Ga₃Al₃N₃P₂As (P1) by DFT-PBEsol → unit-cell volume 366.1 Å³, number of atoms in the cell 24, volume per atom 15.25 Å³
In₄AlSb₃As₂ (R3m) by DFT (r2SCAN) → unit-cell volume (hexagonal axes) 939.0 Å³, number of formula units Z 3, volume per atom 31.30 Å³
CdHgZn6Te8 (Cm) by MACE-MPA-0 (machine-learned potential) → unit-cell volume 1009 Å³, number of formula units Z 2
ordered SnS₀.₂₅Se₁.₇₅ (P3m1) by r²SCAN+rVV10 → unit-cell volume 311.6 Å³, number of atoms in the cell 12
GdAsS (Pnma) by DFT (r2SCAN) → unit-cell volume 256.3 Å³, number of formula units Z 4
Sn₄Ge₄SeS₇ (P1) by rev-vdW-DF2 → unit-cell volume 370.3 Å³, number of formula units Z 1
Zn₃La₂Ca (P4/mmm) by DFT-PBEsol → unit-cell volume 148.4 Å³, number of formula units Z 1
delafossite CuCoO2 (R-3m) by vdW-DF3-opt2 → unit-cell volume (hexagonal axes) 118.0 Å³, number of atoms in the cell 12